Calculated properties

Q: What does r2SCAN meta-GGA give for IrCrZnO6 [P4_2nm]?
A: The Cr-site μ_spin magnitude (incl. SOC) is 1.66 μ_B and the Ir-site μ_spin magnitude (incl. SOC) is 0.35 μ_B.

Q: What does r2SCAN meta-GGA give for V2NiAu [P4/mmm]?
A: The V-site μ_spin magnitude (incl. SOC) is 1.32 μ_B.

Task: estimate the r²SCAN+rVV10 result for PaY2Li2Se6 [C2/m].
Answer: Pa-site μ_spin magnitude (incl. SOC) 0.87 μ_B and net spin moment with SOC 0.93 μB per formula unit

Q: What does r2SCAN meta-GGA give for Pt14RuNi [Amm2]?
A: The Ni-site μ_spin magnitude (incl. SOC) is 1.12 μ_B and the Ru-site μ_spin magnitude (incl. SOC) is 1.65 μ_B.

Task: estimate the r2SCAN meta-GGA result for MnNiPtAl [I-4m2].
Answer: Mn-site μ_spin magnitude (incl. SOC) 3.79 μ_B, Ni-site μ_spin magnitude (incl. SOC) 0.63 μ_B, Pt-site μ_spin magnitude (incl. SOC) 0.24 μ_B and net spin moment with SOC 4.59 μB per formula unit

Q: What does r2SCAN meta-GGA give for UPb2Li3S6 [C2/m]?
A: The U-site μ_spin magnitude (incl. SOC) is 1.10 μ_B.

Q: What does r2SCAN meta-GGA give for FeOs2Be3 [P63/mmc]?
A: The Fe-site μ_spin magnitude (incl. SOC) is 1.98 μ_B and the Os-site μ_spin magnitude (incl. SOC) is 0.13 μ_B.

Task: estimate the r²SCAN+rVV10 result for NpHgK2S4 [P2/m].
Answer: Np-site μ_spin magnitude (incl. SOC) 2.80 μ_B and net spin moment with SOC 2.87 μB per formula unit

Task: estimate the r²SCAN+U result for CuIrTeO6 [C2/c].
Answer: Cu-site μ_spin magnitude (incl. SOC) 0.69 μ_B, Ir-site μ_spin magnitude (incl. SOC) 0.37 μ_B and net spin moment with SOC 1.74 μB per formula unit

Task: estimate the r2SCAN meta-GGA result for NiRu2Ir2 [C2/c].
Answer: Ni-site μ_spin magnitude (incl. SOC) 0.37 μ_B and net spin moment with SOC 0.67 μB per formula unit

Task: estimate the r2SCAN meta-GGA result for AuPt5Fe4 [P4/mmm].
Answer: Fe-site μ_spin magnitude (incl. SOC) 3.30 μ_B and net spin moment with SOC 14.49 μB per formula unit

Q: What does r²SCAN+U give for VNpNaCl6 [P-31c]?
A: The Np-site μ_spin magnitude (incl. SOC) is 3.58 μ_B, the V-site μ_spin magnitude (incl. SOC) is 2.50 μ_B and the net spin moment with SOC is 6.87 μB per formula unit.

Q: What does r²SCAN+rVV10 give for PuK2Br2Cl4 [C2/m]?
A: The Pu-site μ_spin magnitude (incl. SOC) is 3.68 μ_B and the net spin moment with SOC is 3.86 μB per formula unit.

Q: What does r2SCAN meta-GGA give for W3NpRb2O12 [R-3m]?
A: The Np-site μ_spin magnitude (incl. SOC) is 2.35 μ_B.

Task: estimate the r²SCAN+rVV10 result for Np3PaRb4Te8 [R-3m].
Answer: Pa-site μ_spin magnitude (incl. SOC) 1.26 μ_B, Np-site μ_spin magnitude (incl. SOC) 3.76 μ_B and net spin moment with SOC 13.54 μB per formula unit

Task: estimate the r2SCAN meta-GGA result for PaCr2IO8 [Cmmm].
Answer: Cr-site μ_spin magnitude (incl. SOC) 2.42 μ_B

Q: What does r2SCAN meta-GGA give for TaCoPd [Cmcm]?
A: The Co-site μ_spin magnitude (incl. SOC) is 1.31 μ_B.

Task: estimate the r2SCAN meta-GGA result for NpBa2O3N [Immm].
Answer: Np-site μ_spin magnitude (incl. SOC) 1.78 μ_B

Task: estimate the r2SCAN meta-GGA result for BePuF5 [C2/c].
Answer: Pu-site μ_spin magnitude (incl. SOC) 4.24 μ_B and net spin moment with SOC 4.85 μB per formula unit

Q: What does r2SCAN meta-GGA give for Re3Gd2Si5 [P4/mnc]?
A: The Gd-site μ_spin magnitude (incl. SOC) is 7.01 μ_B.

Task: estimate the r²SCAN+U result for AgNi2IO6 [R3].
Answer: Ni-site μ_spin magnitude (incl. SOC) 1.69 μ_B

Task: estimate the r2SCAN meta-GGA result for Np2H4S [R-3m].
Answer: Np-site μ_spin magnitude (incl. SOC) 3.01 μ_B

Task: estimate the r²SCAN+rVV10 result for K2Ag2PuSe4 [C2/m].
Answer: Pu-site μ_spin magnitude (incl. SOC) 4.10 μ_B

Q: What does r²SCAN+U+rVV10 give for Fr2FeCl6 [Fm-3m]?
A: The Fe-site μ_spin magnitude (incl. SOC) is 3.79 μ_B and the net spin moment with SOC is 4.00 μB per formula unit.